Computed values

1. InNiGe (R-3m): DFT-r2SCAN volume of the unit cell (hexagonal axes, Z = 6) 310.5 Å³
2. Sr₂Ge₃ (Cmcm): DFT-r2SCAN unit-cell volume 543.8 Å³, number of atoms in the cell 20
3. AgBeAuO4 (P4/nmm): r2SCAN+rVV10 conventional cell volume (Z = 4) 333.8 Å³, volume per atom 11.92 Å³
4. Bi2Al3P3S3 (Pmm2): DFT-PBEsol volume of the conventional unit cell (Z = 1) 277.9 Å³
5. Pt₄Ti₂ZrSi₄ (Imm2): HISS volume of the conventional unit cell (22 atoms) 337.0 Å³
6. gurimite (barium orthovanadate): TM unit cell volume (hexagonal axes, 39 atoms) 611.9 Å³, volume per atom 15.69 Å³
7. La₃SbAs₂ (Immm): r2SCAN+SOC cell volume 379.3 Å³, number of atoms in the cell 12
8. MoPt2Si2Ge (Pmc21): DFT-r2SCAN unit cell volume (12 atoms) 181.8 Å³, volume per atom 15.15 Å³